Computed values

We ran DFT (r2SCAN) on MgSc2S4 (magnesium scandium sulfide) (Fd-3m, no. 227) and found that its volume of the unit cell (Z = 8) is 1212 Å³.

We ran DFT (PBE) on SnGe (I-4m2, no. 119) and found that its volume of the unit cell is 95.31 Å³ and its number of formula units Z is 2.

When MgIn2O4 (magnesium indium oxide) (Cmce, no. 64) is calculated with SevenNet-l3i5 (machine-learned potential), the volume of the unit cell (28 atoms) is 361.2 Å³ and the volume per atom is 12.90 Å³.

When CsGaS2-mC16 is calculated with r2SCAN+rVV10, the volume of the unit cell is 482.6 Å³, the number of atoms in the cell is 16 and the volume per atom is 30.16 Å³.

When Ba3Fe2O6 (P-1, no. 2) is calculated with r2SCAN+U, the volume of the unit cell (Z = 1) is 209.0 Å³ and the volume per atom is 19.00 Å³.

We ran DFT (r2SCAN) on CdMnSiO5 (C2/c) and found that its volume of the unit cell is 344.0 Å³, its number of formula units Z is 4 and its volume per atom is 10.75 Å³.

We ran DFT (r2SCAN) on Ni7RhPd2 (C2) and found that its volume of the unit cell is 238.0 Å³ and its number of atoms in the cell is 20.

When Na2PuBr5 (Cmcm, no. 63) is calculated with r2SCAN+U, the volume of the unit cell (32 atoms) is 1175 Å³ and the volume per atom is 36.73 Å³.